DFT results

Calculations on orthorhombic Ti3V3Ir2 (space group Pmm2) with r2SCAN yield a net magnetic moment of 0.0 μB/atom.

Calculations on orthorhombic InGaTe2 (space group Pnnm) with HSE06 yield a net magnetic moment of 0.0 μB/atom.

With r2SCAN, we obtain for Sn2GeTe3 (space group Pnma) a net magnetic moment of 0.0 μB/atom.

Calculations on orthorhombic Co5Pt4Ni (space group Pmmm) with r2SCAN+rVV10 yield a net magnetic moment of 1.2 μB/atom.